{"formula": "Pt6 Sn1 Sr2", "sg": "Fm-3m", "xc": "PBEsol", "net magnetisation [μB per formula unit]": 0.00}
{"formula": "Cu1 Ni4 Si3 Sr1", "sg": "Cmcm", "xc": "r2SCAN", "magnetic moment per formula unit [μB]": 0.00}
{"formula": "Co1 Ga1 Ir1 V1", "sg": "F-43m", "xc": "HSE06", "net moment per formula unit [μB]": 2.0}
{"formula": "Al1 Mn1 Si1", "sg": "P4/nmm", "xc": "PBE", "magnetic moment [μB per formula unit]": 0.00}
{"formula": "Li2 Se2 Sn2 Te1", "sg": "R-3m", "xc": "r2SCANh", "total magnetic moment per formula unit [μB]": 0.00}
{"formula": "Na2MgCrF7", "sg": "Imma", "xc": "r2SCAN+U", "net magnetic moment [μB per formula unit]": 3.00}
{"formula": "Nb11 O12 V1", "sg": "I4/mmm", "xc": "r2SCAN+U", "magnetic moment [μB/formula unit]": 1.72}
{"formula": "Fe5 O16 P4", "sg": "P-1", "xc": "r2SCAN+U", "remark": "the magnetic order is undecided", "magnetic moment [μB per formula unit]": 4.0}